formula	symmetry	theory	remark	result
CrNi6Ti	P-6m2	r²SCAN	-	total magnetic moment 0.00 μB per formula unit
Si3BC3P	R3m	r²SCAN+rVV10	-	net magnetic moment 0.00 μB/formula unit
Cs2RbYF6	Fm-3m	r²SCAN	-	total spin moment 0.00 μB per formula unit
Cs2S9Sr8	R-3m	r²SCAN	-	magnetic moment per formula unit 0.00 μB
tungsten dioxide	P6_3/mmc	HSE06+D3	-	magnetic moment per formula unit 0.00 μB
FeCoPt2	P4/mmm	r²SCAN	-	total magnetic moment per formula unit 6.0 μB
Bi7MnSb24Se48	Cm	r²SCAN+rVV10	the magnetic order is undecided	net moment m per formula unit 4.84 Bohr magnetons
monoclinic barium bismuthate	C2/m	r²SCAN+rVV10	-	magnetic moment per formula unit 0.00 μB
Sr2VO4Cl	Pbcm	r²SCAN	-	total magnetic moment per formula unit 0.00 μB
RbHgSbSe3	P21/c	r²SCAN+rVV10	-	total magnetic moment 0.00 μB per formula unit
Ba4LaNi3O12	R-3m	r²SCAN	-	net moment per formula unit 1.0 μB
BiHC2O6	C2	HSE	-	magnetic moment 0.00 μB per formula unit